Computed values

Formula & Symmetry & Theory & Result \\
\hline
orthorhombic Fe2Ga & Cmmm & DFT-PBE & net magnetic moment 0.00 μB per formula unit \\
cubic Fe2NbIn & Fm-3m & r²SCAN+rVV10 & total spin moment per formula unit 0.00 μB \\
Y2N & R-3m & DFT-r2SCAN & net moment 0.00 μB/formula unit \\
orthorhombic NiCoO2 & Pnnm & r²SCAN+U & net magnetic moment 0.00 μB per formula unit \\
cubic AgNiF3 & Pm-3m & DFT-PBE & net magnetic moment 0.00 μB/formula unit \\
tetragonal NaGaH8 & I-4 & DFT-r2SCAN & total spin moment 0.00 μB per formula unit \\
CrAl & Pm-3m & HSEsol & total spin moment 0.00 μB/formula unit \\
cubic Ba3Ru4Sn13 & Pm-3n & DFT-r2SCAN & magnetic moment 0.00 μB/formula unit \\
orthorhombic Li2MoTe3 & Pma2 & DFT-r2SCAN & net magnetic moment 0.00 μB per formula unit \\
rhombohedral ThRhSb & R3m & DFT-r2SCAN & magnetic moment 0.00 μB per formula unit \\
SrGa2O4 & P21/c & DFT-HSE06 & total magnetic moment per formula unit 0.00 μB \\
monoclinic BaCo2NbN3 & Cm & DFT-r2SCAN & total spin moment 1.55 μB/formula unit \\
orthorhombic Ca2CuO3 (dicalcium cuprate) & Immm & r²SCAN+rVV10 & total magnetic moment per formula unit 0.00 μB \\
RbMnCrF6 & P42/mmc & DFT-PBE & total spin moment 8.00 μB per formula unit \\
BaCuF4 & Cmc21 & DFT-PBE & total spin moment 0.00 μB/formula unit \\
rhombohedral Mg2Pd4InSn & R-3m & DFT-r2SCAN & total magnetic moment 0.00 μB/formula unit \\